First-principles data

Within DFT-PBEsol, TiVO4 (Cmmm) is found to have a volume of the conventional unit cell (12 atoms) of 120.5 Å³ and a volume per atom of 10.04 Å³. AgPd₄ (R3̄m, rhombohedral) was studied in DFT-PBEsol, where its cell volume V (hexagonal axes) equals 223.7 Å³, its number of formula units Z equals 3 and its volume per atom equals 14.91 Å³. Within DFT (LDA), Zn₄CdMgTe₆ (P3m1, trigonal) is found to have a volume of the unit cell (Z = 1) of 354.2 Å³. CoCu₃Se₄ (P4̄3m, cubic) was studied in DFT-PBEsol, where its volume of the conventional unit cell equals 161.1 Å³, its number of formula units Z equals 1 and its volume per atom equals 20.13 Å³. Within r2SCAN+rVV10, SnCaSe₂ (P4/mmm, tetragonal) is found to have a cell volume V (4 atoms) of 105.6 Å³ and a volume per atom of 26.41 Å³. Within Stillinger-Weber (force field), Hg₅S₃SeTe (Imm2, orthorhombic) is found to have a volume of the unit cell of 544.5 Å³, a number of formula units Z of 2 and a volume per atom of 27.23 Å³. Within DFT-r2SCAN, PtFeSb (F4̄3m, cubic) is found to have a conventional cell volume (12 atoms) of 232.9 Å³. Cu₂Ni₃W (Pmmn, orthorhombic) was studied in DFT-r2SCAN, where its conventional cell volume (72 atoms) equals 830.9 Å³. Cu₃FrS₂ (P3̄m1, trigonal) was studied in DFT-r2SCAN, where its unit cell volume (Z = 1) equals 169.5 Å³. MnFeSb₂O₈ (Cmmm, orthorhombic) was studied in DFT-r2SCAN, where its conventional cell volume (24 atoms) equals 269.4 Å³. Within r2SCAN+U+rVV10, Rb2CrF4 (P21/c) is found to have a unit cell volume of 255.5 Å³ and a number of atoms in the cell of 14. Within DFT-r2SCAN, V3GaCN (P-3m1) is found to have a unit cell volume (Z = 2) of 130.6 Å³. Within B3LYP, Zn₈Cu₁₆LaGe₇S₃₁Cl (Cm, monoclinic) is found to have a unit cell volume of 2604 Å³ and a number of formula units Z of 2. ZB gallium(III) arsenide was studied in DFT-PBEsol, where its volume of the unit cell equals 181.5 Å³ and its number of atoms in the cell equals 8. ScTi4P5 (C2/c) was studied in r2SCAN+rVV10, where its conventional cell volume equals 1281 Å³, its number of formula units Z equals 8 and its volume per atom equals 16.01 Å³. C₂H₁₀MoN₂O₁₀S₂ (C2/c, monoclinic) was studied in r2SCAN+U+rVV10, where its volume of the conventional unit cell equals 970.9 Å³ and its number of atoms in the cell equals 108.